DFT-r2SCAN run on EuZnSi (P6_3/mmc), (10-10) face, 2 Eu termination above ZnSi and, on the other side, ZnSi termination above ZnSi finished: mean surface energy γ = 1.37 J/m², isotropic part of the mean tensile surface stress = 0.7 N/m
DFT-r2SCAN run on Na2CrV2Se6 (C2/m) finished: Cr 3d contribution to N(E_F) in states per eV per Cr atom = 0.096, V 3d contribution to N(E_F) in states per eV per V atom = 1.01, Se 4p contribution to N(E_F) in states per eV per Se atom = 0.14
DFT-r2SCAN run on Hf5C4N (Immm) finished: ρλ product along the least favorable axis = 26.6 ×10⁻¹⁶ Ω m²
DFT-PBEsol run on RbPdO6Br (P312), cell parameters taken from CsPdO6Br finished: lowest optical-branch frequency at the BZ center (negative for an imaginary mode) = 48.46 1/cm, mean electronic dielectric constant ε_∞ = 4.894, n_∞ (orientational average) = 2.212